With r2SCAN+U, we obtain for monoclinic AgVF5 (No. 15) a shortest V–F distance of 1.77 angstrom and a shortest Ag–F distance of 2.41 angstrom.
With r2SCAN+rVV10, we obtain for the (101) facet of tetragonal KCd2Sb2 (No. 129) a surface energy of 0.44 J/m².
Calculations on monoclinic US2Cl2 (No. 12) with r2SCAN+rVV10 yield an enthalpy of formation of -1.67 eV/atom.
Calculations on the (101) facet of monoclinic SnSbSe3 (No. 11) (top layer Sb, then Se) with r2SCAN+rVV10 yield an electron work function of 4.92 eV.
With r2SCAN meta-GGA, we obtain for Tl4P2O7 (C2/c) a theoretical direct gap E_g,dir with spin-orbit coupling included of 3.67 eV.
Calculations on orthorhombic Ni4GaP (No. 26) with r2SCAN meta-GGA yield a mean Bader basin volume V_Bader of Ni of 11.0 Å^3, a mean Bader basin volume V_Bader of Ga of 12.0 Å^3 and a mean Bader basin volume V_Bader of P of 12.5 Å^3.
Calculations on a random alloy of PbSe0.257Po0.743 (Fm-3m) with HSE06 hybrid DFT yield a theoretical bowing constant of the band gap of -0.52 eV.
With r2SCAN meta-GGA, we obtain for monoclinic LaBS3 (No. 12) a CBM effective mass of 0.99 m0.